DFT results

We ran r2SCAN meta-GGA on a (110)-oriented surface of Cu8O11 [Fdd2] and found that its surface energy is 1.49 J/m^2.